Calculated properties

formula	symmetry	case	theory	remark	surface energy per unit area [J m⁻²]
rhombohedral CuScOS	R-3m	(11-20) surface, film thickness 3.6 Å	r2SCAN+rVV10	-	0.98
orthorhombic WYC2	Pnma	(103) surface	DFT-PBEsol	-	2.13
CaMgSi2O6	C2/c	(110) surface, ending in O over Ca	DFT-r2SCAN	-	0.91
Sr2ScBiO6	P21/c	(010) surface, 11.6 Å film	DFT-PBEsol	-	1.19
NaCl-type MgSe	-	(210) surface, terminated by half a plane of MgSe over MgSe	DFT-r2SCAN	-	0.64
tetragonal YCsTe4	I4/mcm	(112) surface	r2SCAN+rVV10	may be polar	0.52
hexagonal Pt3V	P63/mmc	(10-10) surface	DFT-r2SCAN	-	1.99
orthorhombic ordered Ta1.5Nb0.5Si	Fmm2	(110) surface	DFT-r2SCAN	-	2.61
monoclinic InSc2N3	C2/c	(010) surface, film thickness 9.6 Å	GAM	doubtful: it includes the strain energy of another functional's geometry	1.69
hexagonal InHoO3	P63cm	(11-20) surface	DFT-r2SCAN	-	1.04
hexagonal Ga2Ni3Tm	P6/mmm	(0001) surface, without spin polarization	DFT-r2SCAN	-	1.81
tetragonal In10CuAgS16	P-4m2	(001) surface	DFT-r2SCAN	-	0.35
cubic perovskite CaCsH3	-	(310) surface	r2SCAN+rVV10	-	0.56
orthorhombic Zn2MgS2Te	Imm2	(100) surface, film thickness 10.0 Å	PBEsol+U	doubtful: it includes the strain energy of another functional's geometry	0.36
In2Se	Cmcm	(001) surface, 15.0 Å film	PET-OMat-S (machine-learned potential)	-	0.10
AlTaO4	Pbcn	(010) surface	DFT-r2SCAN	-	1.40